Calculated properties

1. VTaN2 in P-6m2, hexagonal: DFT (PBEsol) unit-cell volume 37.82 Å³, number of formula units Z 1, volume per atom 9.456 Å³
2. Mo2W2ZrHf in Imm2, orthorhombic: DFT (PBE) cell volume (12 atoms) 221.5 Å³
3. ZnNi2La in P6_3/mmc, hexagonal: MACE-MPA-0 (machine-learned potential) cell volume V 397.8 Å³, number of formula units Z 6
4. perovskite SnBaO3: PET-OMAD-S+D3(BJ) (machine-learned potential) volume of the conventional unit cell (5 atoms) 68.87 Å³